Simulation summary

Crystal  Symmetry  Functional  Remark  Result  experiment
Ba4PtI3  P2/c  r2SCAN+rVV10  -  energy above the ground-state hull 3 meV/atom; crystal binding energy relative to isolated atoms 3.86 eV atom⁻¹; total density of states (TDOS) at EF 0.15 per eV per atom; band-structure Sommerfeld coefficient γ_band 2.88 mJ/(mol K²); density 5.47 g/cm³; formation energy with SOC -1.421 eV atom⁻¹  -
monoclinic Pt₄PdTa  C2/m  r²SCAN  -  energy above the ground-state hull 15 meV/atom; crystal binding energy relative to isolated atoms 6.34 eV atom⁻¹; total density of states (TDOS) at EF 0.56 per eV per atom; band-structure Sommerfeld coefficient γ_band 7.92 mJ/(mol K²); density 19.13 g/cm³; formation energy with SOC -0.528 eV atom⁻¹  -
orthorhombic HgCs₂Br  Cmcm  r2SCAN+rVV10  -  energy above the ground-state hull 53 meV/atom; crystal binding energy relative to isolated atoms 2.04 eV atom⁻¹; total density of states (TDOS) at EF 0.49 per eV per atom; band-structure Sommerfeld coefficient γ_band 4.64 mJ/(mol K²); density 4.72 g/cm³; formation energy with SOC -1.109 eV atom⁻¹  -
trigonal Ti₂PtTe₆  P3̄1m  r2SCAN+rVV10  -  energy above the ground-state hull 78 meV/atom; crystal binding energy relative to isolated atoms 4.06 eV atom⁻¹; total density of states (TDOS) at EF 0.41 per eV per atom; band-structure Sommerfeld coefficient γ_band 8.73 mJ/(mol K²); density 6.92 g/cm³; formation energy with SOC -0.607 eV atom⁻¹  -
monoclinic BaPt₂GeBi  P2₁/m  r²SCAN  -  energy above the ground-state hull 24 meV/atom; crystal binding energy relative to isolated atoms 4.66 eV atom⁻¹; total density of states (TDOS) at EF 0.34 per eV per atom; band-structure Sommerfeld coefficient γ_band 4.00 mJ/(mol K²); density 11.44 g/cm³; formation energy with SOC -0.699 eV atom⁻¹  -
orthorhombic In₄IrRhSr₂  Amm2  r²SCAN  -  energy above the ground-state hull 1 meV/atom; crystal binding energy relative to isolated atoms 3.78 eV atom⁻¹; total density of states (TDOS) at EF 0.49 per eV per atom; band-structure Sommerfeld coefficient γ_band 9.12 mJ/(mol K²); density 7.98 g/cm³; formation energy with SOC -0.560 eV atom⁻¹  -
hexagonal Sn₃Hf₅N  P6₃/mcm  r²SCAN  -  energy above the ground-state hull 0.0 meV/atom; crystal binding energy relative to isolated atoms 5.93 eV atom⁻¹; total density of states (TDOS) at EF 0.40 per eV per atom; band-structure Sommerfeld coefficient γ_band 8.55 mJ/(mol K²); density 12.2 g/cm³; formation energy with SOC -0.780 eV atom⁻¹  -
monoclinic Ca₂BN  C2/m  r2SCAN+rVV10  -  energy above the ground-state hull 18 meV/atom; crystal binding energy relative to isolated atoms 4.73 eV atom⁻¹; total density of states (TDOS) at EF 0.29 per eV per atom; band-structure Sommerfeld coefficient γ_band 2.72 mJ/(mol K²); density 2.23 g/cm³  -
tetragonal Rh₃RuLa₂Sb₄  P4̄m2  r²SCAN  -  energy above the ground-state hull 18 meV/atom; crystal binding energy relative to isolated atoms 4.94 eV atom⁻¹; total density of states (TDOS) at EF 0.59 per eV per atom; band-structure Sommerfeld coefficient γ_band 14.0 mJ/(mol K²); density 9.00 g/cm³; formation energy with SOC -0.869 eV atom⁻¹  -
tetragonal ZnPd₇Ca₂P₃  I4̄m2  r²SCAN  -  energy above the ground-state hull 0.0 meV/atom; crystal binding energy relative to isolated atoms 4.26 eV atom⁻¹; total density of states (TDOS) at EF 0.32 per eV per atom; band-structure Sommerfeld coefficient γ_band 9.8 mJ/(mol K²); density 7.52 g/cm³  -
Sc5Si2Sb2  Cmce  r²SCAN  -  energy above the ground-state hull 0.0 meV/atom; crystal binding energy relative to isolated atoms 4.82 eV atom⁻¹; total density of states (TDOS) at EF 0.72 per eV per atom; band-structure Sommerfeld coefficient γ_band 15.30 mJ/(mol K²); density 4.50 g/cm³; formation energy with SOC -0.982 eV atom⁻¹  -
orthorhombic Zn₂NiZr  Pmmn  r²SCAN  -  energy above the ground-state hull 36 meV/atom; crystal binding energy relative to isolated atoms 3.67 eV atom⁻¹; total density of states (TDOS) at EF 0.57 per eV per atom; band-structure Sommerfeld coefficient γ_band 5.40 mJ/(mol K²); density 7.67 g/cm³  -
SrIrIn4  Cmcm  r²SCAN  -  energy above the ground-state hull 21 meV/atom; crystal binding energy relative to isolated atoms 3.54 eV atom⁻¹; total density of states (TDOS) at EF 0.43 per eV per atom; band-structure Sommerfeld coefficient γ_band 6.06 mJ/(mol K²); density 8.38 g/cm³; formation energy with SOC -0.456 eV atom⁻¹  -
tetragonal PtCo  I4₁/amd  r²SCAN  -  energy above the ground-state hull 43 meV/atom; crystal binding energy relative to isolated atoms 5.30 eV atom⁻¹; total density of states (TDOS) at EF 0.70 per eV per atom; band-structure Sommerfeld coefficient γ_band 3.30 mJ/(mol K²); density 15.78 g/cm³; formation energy with SOC -0.086 eV atom⁻¹  PtCo (P4/mmm): density = 15.5 g/cm³, formation enthalpy = -26.8 kJ/mol (ordered)
orthorhombic AlNi₉Y₂  Cmmm  r²SCAN  -  energy above the ground-state hull 3 meV/atom; crystal binding energy relative to isolated atoms 4.86 eV atom⁻¹; total density of states (TDOS) at EF 0.70 per eV per atom; band-structure Sommerfeld coefficient γ_band 19.9 mJ/(mol K²); density 7.51 g/cm³  YNi4.5Al0.5 (alloy, Haucke compound, P6/mmm): Sommerfeld coefficient = 26.88 mJ/(mol K²) (polycrystal, low-temperature calorimetry)
monoclinic Pd₂Zr₆O  P2₁/c  r²SCAN  -  energy above the ground-state hull 76 meV/atom; crystal binding energy relative to isolated atoms 5.94 eV atom⁻¹; total density of states (TDOS) at EF 0.68 per eV per atom; band-structure Sommerfeld coefficient γ_band 14.49 mJ/(mol K²); density 7.41 g/cm³  -
monoclinic PdY₄PS₂  P2/m  r²SCAN  -  energy above the ground-state hull 95 meV/atom; crystal binding energy relative to isolated atoms 5.52 eV atom⁻¹; total density of states (TDOS) at EF 0.45 per eV per atom; band-structure Sommerfeld coefficient γ_band 8.40 mJ/(mol K²); density 5.16 g/cm³  -
tetragonal Ir₃Ho₅  P4/ncc  r²SCAN  4f levels left out  energy above the ground-state hull 0.0 meV/atom; total density of states (TDOS) at EF 0.58 per eV per atom; band-structure Sommerfeld coefficient γ_band 10.88 mJ/(mol K²); density 12.73 g/cm³; formation energy with SOC -0.942 eV atom⁻¹  -
hexagonal Ga₃PdCa₂  P6₃/mmc  r²SCAN  -  energy above the ground-state hull 24 meV/atom; crystal binding energy relative to isolated atoms 3.47 eV atom⁻¹; total density of states (TDOS) at EF 0.39 per eV per atom; band-structure Sommerfeld coefficient γ_band 5.52 mJ/(mol K²); density 5.63 g/cm³  -
hexagonal Ni₃Ti  P6₃/mmc  r²SCAN  -  energy above the ground-state hull 15 meV/atom; crystal binding energy relative to isolated atoms 5.11 eV atom⁻¹; total density of states (TDOS) at EF 0.28 per eV per atom; band-structure Sommerfeld coefficient γ_band 2.60 mJ/(mol K²); density 8.16 g/cm³  -
MnPd4Sb  C2/m  r²SCAN  -  energy above the ground-state hull 48 meV/atom; crystal binding energy relative to isolated atoms 4.12 eV atom⁻¹; total density of states (TDOS) at EF 0.38 per eV per atom; band-structure Sommerfeld coefficient γ_band 5.34 mJ/(mol K²); density 10.5 g/cm³; formation energy with SOC -0.420 eV atom⁻¹  -
rhombohedral Fe₃C  R3̄c  r²SCAN  -  energy above the ground-state hull 157 meV/atom; crystal binding energy relative to isolated atoms 5.25 eV atom⁻¹; total density of states (TDOS) at EF 0.47 per eV per atom; band-structure Sommerfeld coefficient γ_band 4.44 mJ/(mol K²); density 7.33 g/cm³  Fe3C (Pnma): Sommerfeld coefficient = 6.24 mJ/(mol K²); Fe3C (cementite, Pnma): density = 7.694 g/cm³
cubic FeCrTa₂  Fm3̄m  r²SCAN  -  energy above the ground-state hull 54 meV/atom; crystal binding energy relative to isolated atoms 6.01 eV atom⁻¹; total density of states (TDOS) at EF 0.33 per eV per atom; band-structure Sommerfeld coefficient γ_band 3.12 mJ/(mol K²); density 13.69 g/cm³; formation energy with SOC -0.009 eV atom⁻¹  -
tetragonal SnGa₃Ag₄Sr₂  P4̄m2  r²SCAN  -  energy above the ground-state hull 68 meV/atom; crystal binding energy relative to isolated atoms 3.00 eV atom⁻¹; total density of states (TDOS) at EF 0.41 per eV per atom; band-structure Sommerfeld coefficient γ_band 9.8 mJ/(mol K²); density 6.84 g/cm³; formation energy with SOC -0.320 eV atom⁻¹  -
V2RhIr3  Cmmm  r²SCAN  -  energy above the ground-state hull 25 meV/atom; crystal binding energy relative to isolated atoms 6.54 eV atom⁻¹; total density of states (TDOS) at EF 0.63 per eV per atom; band-structure Sommerfeld coefficient γ_band 8.94 mJ/(mol K²); density 15.76 g/cm³; formation energy with SOC -0.518 eV atom⁻¹  -
cubic AlMn₄Zr  F4̄3m  r²SCAN  -  energy above the ground-state hull 82 meV/atom; crystal binding energy relative to isolated atoms 3.83 eV atom⁻¹; total density of states (TDOS) at EF 0.71 per eV per atom; band-structure Sommerfeld coefficient γ_band 10.02 mJ/(mol K²); density 6.30 g/cm³  -
monoclinic PtMnSe₄  P2/m  r2SCAN+rVV10  -  energy above the ground-state hull 27 meV/atom; crystal binding energy relative to isolated atoms 3.94 eV atom⁻¹; total density of states (TDOS) at EF 0.13 per eV per atom; band-structure Sommerfeld coefficient γ_band 1.86 mJ/(mol K²); density 7.28 g/cm³; formation energy with SOC -0.532 eV atom⁻¹  -
rhombohedral Zn₂CaSr₂Ge₂  R3̄m  r2SCAN+rVV10  -  energy above the ground-state hull 88 meV/atom; crystal binding energy relative to isolated atoms 3.04 eV atom⁻¹; total density of states (TDOS) at EF 0.32 per eV per atom; band-structure Sommerfeld coefficient γ_band 5.32 mJ/(mol K²); density 4.21 g/cm³  -
tetragonal Cs₃PoF₈  I4̄2m  r²SCAN  -  energy above the ground-state hull 0.0 meV/atom; crystal binding energy relative to isolated atoms 3.54 eV atom⁻¹; total density of states (TDOS) at EF 0.04 per eV per atom; band-structure Sommerfeld coefficient γ_band 1.1 mJ/(mol K²); density 5.10 g/cm³; formation energy with SOC -2.528 eV atom⁻¹  -
tetragonal CuIr₅Mg₂B₂  P4/mbm  r²SCAN  -  energy above the ground-state hull 0.0 meV/atom; crystal binding energy relative to isolated atoms 5.95 eV atom⁻¹; total density of states (TDOS) at EF 0.38 per eV per atom; band-structure Sommerfeld coefficient γ_band 8.9 mJ/(mol K²); density 14.29 g/cm³; formation energy with SOC -0.400 eV atom⁻¹  -
Y2Pd3AuSn4  P-4m2  r²SCAN  -  energy above the ground-state hull 103 meV/atom; crystal binding energy relative to isolated atoms 4.38 eV atom⁻¹; total density of states (TDOS) at EF 0.40 per eV per atom; band-structure Sommerfeld coefficient γ_band 9.5 mJ/(mol K²); density 8.85 g/cm³; formation energy with SOC -0.685 eV atom⁻¹  -
monoclinic BiSnAu₂Ba  P2₁/m  r2SCAN+rVV10  -  energy above the ground-state hull 0.0 meV/atom; crystal binding energy relative to isolated atoms 3.80 eV atom⁻¹; total density of states (TDOS) at EF 0.34 per eV per atom; band-structure Sommerfeld coefficient γ_band 3.95 mJ/(mol K²); density 10.51 g/cm³; formation energy with SOC -0.620 eV atom⁻¹  -